First-principles data

Q: What does r2SCAN+U+rVV10 give for MnTa<sub>2</sub>F<sub>12</sub> [P-1, no. 2]?
A: The shear elastic modulus is 14.4 GPa, the E is 35.5 GPa, the Poisson's ratio σ is 0.23, the density ρ is 5.26 g/cc, the bulk modulus B is 21.6 GPa and the universal anisotropic index is 0.67.

Q: What does DFT (r2SCAN) give for ε-tricobalt nitride?
A: The shear elastic modulus is 95.6 GPa, the E is 248 GPa, the Poisson's ratio σ is 0.30, the density ρ is 8.19 g/cc, the bulk modulus B is 203 GPa and the universal anisotropic index is 0.05.
As measured, Co3N (hexagonal close-packed) has a density of 7.92 g/cm³.

Q: What does r2SCAN+rVV10 give for C<sub>7</sub>H<sub>11</sub>NO<sub>5</sub> [P-1, no. 2]?
A: The shear elastic modulus is 6.1 GPa, the E is 16.6 GPa, the Poisson's ratio σ is 0.35, the density ρ is 1.54 g/cc, the bulk modulus B is 17.4 GPa and the universal anisotropic index is 2.8.

Task: estimate the DFT (r2SCAN) result for PdAlO<sub>2</sub> [P6<sub>3</sub>/mmc, no. 194].
Answer: shear elastic modulus 104 GPa, E 268 GPa, Poisson's ratio σ 0.28, density ρ 6.63 g/cc, bulk modulus B 202 GPa and universal anisotropic index 1.9

Task: estimate the r2SCAN+rVV10 result for In<sub>2</sub>SeS<sub>2</sub> [I4<sub>1</sub>md, no. 109].
Answer: shear elastic modulus 12.4 GPa, E 31.0 GPa, Poisson's ratio σ 0.25, density ρ 4.10 g/cc, bulk modulus B 20.4 GPa and universal anisotropic index 0.77

Task: estimate the DFT (r2SCAN) result for GaTh2Hf3N3 [Cmcm].
Answer: shear elastic modulus 92 GPa and E 232 GPa

Q: What does r2SCAN+rVV10 give for PdPtS4 [P21/c]?
A: The shear elastic modulus is 26 GPa and the E is 66 GPa.

Q: What does DFT (r2SCAN) give for Pt2Ga3 [P-3m1]?
A: The shear elastic modulus is 46 GPa and the E is 124 GPa.